## Nb$_x$Sc$_{1-x}$B$_2$ (x = 0.5) (space group P6/mmm), random-alloy phase
r²SCAN results
atomic volume: 9.5 Å³/atom